DFT results

Si [Pm-3m] was studied in PET-MAD-S 1.6 (machine-learned potential), where its volume of the unit cell equals 15.72 Å³, its number of atoms in the cell equals 1 and its volume per atom equals 15.72 Å³.
Within PET-OMat-S (machine-learned potential), CoIrNiAl [Pmmm] is found to have a volume of the unit cell of 49.54 Å³, a number of formula units Z of 1 and a volume per atom of 12.39 Å³.